trigonal Ti3TaC2As2 (P3m1) | r2SCAN | 11 component of the elastic stiffness tensor in Voigt notation 285 GPa | 12 component of the elastic stiffness tensor in Voigt notation 135 GPa | 13 component of the elastic stiffness tensor in Voigt notation 139 GPa | 33 component of the elastic stiffness tensor in Voigt notation 341 GPa | 44 component of the elastic stiffness tensor in Voigt notation 171 GPa | 14 component of the elastic stiffness tensor in Voigt notation -6.9 GPa
Y3RuAg (C2/m) | r2SCAN | small-sphere absorption in water over the 400–700 nm range 16 μm²/μm³ | small-sphere absorption in water over the 700–1350 nm range 5.8 μm²/μm³
Se5S (C2), temperature: 600, bands: hse06, carriers: holes, doping: 19 | strained cells' stresses (r2SCAN) | P-wave modulus (AMSET input) 22 GPa
orthorhombic K2NiP2 (Cmcm) | r2SCAN | lattice vibrational free energy at 50 K 33 meV atom⁻¹ | lattice vibrational free energy at 100 K 28 meV atom⁻¹ | lattice vibrational free energy at 200 K 8 meV atom⁻¹ | lattice vibrational free energy at 298 K -23 meV atom⁻¹ | lattice vibrational free energy at 600 K -160 meV atom⁻¹ | lattice vibrational free energy at 1000 K -400 meV atom⁻¹